* rhombohedral Cl2CsI (No. 166): r2SCAN+rVV10 mean Bader charge (Cs) 0.87 e, mean Bader charge (I) 0.30 e, mean Bader charge (Cl) -0.59 e
* monoclinic AsMnTe4 (No. 10): r2SCAN+rVV10 mean Bader charge (Mn) 0.84 e, mean Bader charge (As) 0.15 e, mean Bader charge (Te) -0.25 e
* tetragonal Ag2GeMg (No. 123): r²SCAN mean Bader charge (Mg) 1.60 e, mean Bader charge (Ag) -0.45 e, mean Bader charge (Ge) -0.70 e
* trigonal Cl6LiPbTl (No. 163): r2SCAN+rVV10 mean Bader charge (Li) 0.91 e, mean Bader charge (Tl) 1.41 e, mean Bader charge (Pb) 1.38 e, mean Bader charge (Cl) -0.62 e
* tetragonal FeRuS2 (No. 115): r2SCAN+rVV10 mean Bader charge (Fe) 0.81 e, mean Bader charge (Ru) 0.38 e, mean Bader charge (S) -0.60 e
* Mg7Zn2 (P-3m1): r²SCAN mean Bader charge (Zn) -2.77 e
* rhombohedral Po2SrTl2 (No. 166): r2SCAN+rVV10 mean Bader charge (Sr) 1.44 e, mean Bader charge (Tl) 0.33 e, mean Bader charge (Po) -1.05 e
* monoclinic C4H12CuN10O8 (No. 14): r2SCAN+rVV10 mean Bader charge (Cu) 1.13 e, mean Bader charge (C) 1.13 e, mean Bader charge (O) -0.56 e, mean Bader charge (N) -0.67 e, mean Bader charge (H) 0.46 e
* YScCu10 (Pmmm): r²SCAN mean Bader charge (Y) 1.74 e, mean Bader charge (Sc) 1.65 e, mean Bader charge (Cu) -0.34 e
* hexagonal Ga2Mg (No. 191): r²SCAN mean Bader charge (Mg) 1.55 e, mean Bader charge (Ga) -0.78 e
* hexagonal BiKSn (No. 186): r2SCAN+rVV10 mean Bader charge (K) 0.75 e, mean Bader charge (Sn) -0.13 e, mean Bader charge (Bi) -0.62 e
* tetragonal CrCu4Pd5 (No. 123): r²SCAN mean Bader charge (Cr) 0.91 e, mean Bader charge (Pd) -0.38 e, mean Bader charge (Cu) 0.24 e
* rhombohedral S2SnV (No. 166): r²SCAN mean Bader charge (Sn) 0.47 e, mean Bader charge (V) 1.54 e, mean Bader charge (S) -1.01 e
* AgInGa2 (P21/m): r²SCAN mean Bader charge (Ag) -0.47 e, mean Bader charge (In) 0.39 e, mean Bader charge (Ga) 0.04 e
* tetragonal Hf2InNb (No. 123): r²SCAN mean Bader charge (Hf) 0.78 e, mean Bader charge (Nb) -0.57 e, mean Bader charge (In) -0.99 e
* cubic EuMn7O12 (No. 204): r2SCAN+U mean Bader charge (Eu) 1.93 e, mean Bader charge (Mn) 1.82 e, mean Bader charge (O) -1.22 e
* monoclinic P2Sc6SiTe3 (No. 12): r²SCAN mean Bader charge (Sc) 1.62 e, mean Bader charge (Si) -1.98 e, mean Bader charge (P) -1.93 e, mean Bader charge (Te) -1.30 e
* rhombohedral BO3Rh (No. 167): r²SCAN mean Bader charge (Rh) 1.50 e, mean Bader charge (B) 2.42 e, mean Bader charge (O) -1.30 e
* orthorhombic Ag2AuBaZn (No. 44): r²SCAN mean Bader charge (Ba) 1.33 e, mean Bader charge (Ag) -0.30 e, mean Bader charge (Au) -0.88 e, mean Bader charge (Zn) 0.15 e
* orthorhombic B3FeHf (No. 63): r²SCAN mean Bader charge (Hf) 1.73 e, mean Bader charge (Fe) 0.50 e, mean Bader charge (B) -0.75 e
* tetragonal CoGa4Ge2Y2 (No. 139): r²SCAN mean Bader charge (Y) 1.58 e, mean Bader charge (Co) -0.60 e, mean Bader charge (Ga) 0.05 e, mean Bader charge (Ge) -1.37 e
* YTaO4 (P21/c): r²SCAN mean Bader charge (Y) 2.28 e, mean Bader charge (Ta) 3.05 e, mean Bader charge (O) -1.33 e
* nevskite (BiSe): r2SCAN+rVV10 mean Bader charge (Bi) 0.76 e, mean Bader charge (Se) -0.76 e
* rhombohedral Al4Pt3Rh (No. 146): r²SCAN mean Bader charge (Rh) -1.86 e, mean Bader charge (Pt) -2.21 e, mean Bader charge (Al) 2.12 e